Computed values

Formula & Symmetry & Case & Method & Remark & Result \\
\hline
Rb2Ag2ZrSe4 & C222 & - & r2SCAN+rVV10 shifted to the HSE06 gap & - & direct absorption edge (α = 1 μm⁻¹) 2.97 eV; calculated absorption onset energy minus bandgap 0.41 eV; direct absorption edge (α = 10 μm⁻¹) 3.35 eV; direct optical absorption coefficient α at λ = 589 nm 0.00 per μm; maximum theoretical PV efficiency for a 0.5-micrometer-thick absorber (direct absorption only) 4.4 % \\
intermetallic CaAuZnGa$_2$ & Imm2, orthorhombic & neutral Au-on-Ga antisite defect (4-fold site), 25-atom cell, from the pure elements & WC & doubtful: it includes the strain energy of another functional's geometry & defect formation energy 0.03 eV \\
FrAu$_3$S$_2$ (francium gold sulfide) & P-3m1, trigonal & - & r2SCAN+SOC & - & formation enthalpy -0.55 eV per atom \\
K$_2$PuSe$_3$ (potassium plutonium selenide) & C2/m, monoclinic & - & r2SCAN+rVV10 & - & energy above hull (E$_{hull}$) 0.0 meV atom⁻¹; cohesion energy 3.89 eV per atom; volumetric mass density 5.08 g/cc; SOC-corrected formation energy -1.621 eV per atom \\
intermetallic Li$_2$CdPb & Fm-3m, cubic & cadmium–lead anti-site defect pair, charge: 0 & r2SCAN & - & formation energy of a pair of neighbouring anti-site defects 0.26 eV \\
GaN(000-1)–YNi interface & - & - & r2SCAN & - & specific interface energy γ$_i$ 0.04 J m⁻² \\
BiPtO$_4$ (bismuth platinum oxide) & P-1, triclinic & - & r2SCAN+rVV10 & - & net magnetization 0.00 μB/atom \\
Ba$_3$(BO$_3$)P & P6$_3$/mmc, hexagonal & - & r2SCAN & - & 1D u$_{rms}$(Ba) at 298 K 0.106 angstrom; 1D u$_{rms}$(B) at 298 K 0.088 angstrom; 1D u$_{rms}$(P) at 298 K 0.111 angstrom; 1D u$_{rms}$(O) at 298 K 0.106 angstrom \\
Na$_2$Cu$_2$SnS$_4$ (sodium copper tin sulfide) & C2/m, monoclinic & - & r2SCAN & - & wavelength of the dip in R(λ) 480 nm; R$_{min}$ at the reflectivity dip 16 % \\
Hf$_2$BiAs (hafnium bismuth arsenide) & P6$_3$/mmc, hexagonal & - & r2SCAN & - & interband part of Im ε(ω) at a photon energy of 3 eV 19; interband part of Im ε(ω) at a photon energy of 5 eV 10 \\
intermetallic ScMg$_3$Ni$_4$ & P4/mmm, tetragonal & - & r2SCAN & metallic, and in good metals electrons carry most of the heat & bulk-to-shear modulus ratio 2.14; compressional wave velocity 5.56 km s⁻¹; transverse acoustic velocity 2.98 km s⁻¹; average sound velocity 3.33 km s⁻¹; Debye temperature T$_D$ 409 K; glass limit of κ$_{lat}$ 1.1 W/(m·K) \\
Sr$_2$ScTaO$_6$ (strontium scandium tantalum oxide) & C2/m, monoclinic & - & r2SCAN & - & energy above hull (E$_{hull}$) 0.0 meV atom⁻¹; cohesion energy 6.76 eV per atom; volumetric mass density 6.30 g/cc; SOC-corrected formation energy -3.500 eV per atom \\
Ba$_2$YAlS$_5$ (barium yttrium aluminum sulfide) & Cmc2$_1$, orthorhombic & at 600 K & r2SCAN+rVV10 & - & phonon frequency below which 50% of the heat is carried 43 cm-1; phonon frequency below which 90% of the heat is carried 146 cm-1 \\
intermetallic Ta$_2$Ru$_3$Ga & P4/mmm, tetragonal & - & r2SCAN & - & interband part of Im ε(ω) at a photon energy of 3 eV 26; interband part of Im ε(ω) at a photon energy of 5 eV 14 \\
YMnInTe$_3$ (yttrium manganese indium telluride) & Cmcm, orthorhombic & - & r2SCAN+rVV10 & - & energy above hull (E$_{hull}$) 31 meV atom⁻¹; cohesion energy 3.93 eV per atom; volumetric mass density 5.65 g/cc; SOC-corrected formation energy -0.923 eV per atom \\
Nb2CBi2 & R-3m & - & r2SCAN+rVV10 & - & shortest Nb–C distance 2.21 angstrom; shortest Nb–Bi distance 3.08 angstrom \\
Na2LaCeF8 & I-4m2 & - & HSE06 & - & calculated smallest direct band-gap energy E$_g$,dir 4.70 eV \\
Cs$_2$Mg$_3$F$_8$ (cesium magnesium fluoride) & C2/m, monoclinic & - & r2SCAN & - & m$_h$* along b 7.6 m₀; hole effective mass at 2° from the a axis 9.9 m₀; m$_h$* (2° from c*) 13 m₀ \\
CaZr$_2$TeO$_8$ & Cmmm, orthorhombic & -3% biaxial strain in the (001) plane & HSEsol & - & calculated direct band gap 4.825 eV; total energy per atom referenced to zero strain 24.96 meV atom⁻¹; mean in-plane normal stress in the tension-positive convention -10.98 GPa \\
anti-Th3P4-type Gd$_4$Sb$_3$ & - & - & r2SCAN+rVV10 & - & Fermi-level density of states 0.15 per eV per atom \\
Cd$_3$HgSe$_4$ (cadmium mercury selenide) & Pmm2, orthorhombic & - & mBEEF & - & hole effective mass m$_h$* harmonically averaged over directions 0.216 m₀ \\
diamond(001)–Ta$_3$Sn interface & - & - & r2SCAN & - & specific interface energy γ$_i$ 3.59 J m⁻² \\
Cs$_2$SrSe$_2$O$_8$ & R-3m, rhombohedral & - & PBEsol & - & C44 18.36 GPa; frequency of the highest optical mode at Γ in the computed cell 885.0 cm-1; VRH Poisson's ratio 0.327; aggregate compressional wave velocity V$_P$ 3.266 km s⁻¹; isotropic aggregate V$_S$ 1.655 km s⁻¹; θ$_D$ from the mean sound velocity 212.5 K \\
Sc$_2$Bi$_3$Sb$_3$S$_{12}$ & R3, rhombohedral & - & r2SCAN+SOC & - & calculated VBM–CBM gap 1.56 eV \\